compound, symmetry, functional, remark, magnetic moment [μB per formula unit]
Sr13YCu27PdO28, P1, B3LYP, -, 0.00
Cr3GeO8, "Pmmm, No. 47", MS2, another spin order may be lower, 6.0
PbCrO(BO3), "Pnma, No. 62", r²SCAN+U, -, 0.00
Mg4Cr2Ag3, "C2/m, No. 12", PBE, -, 0.01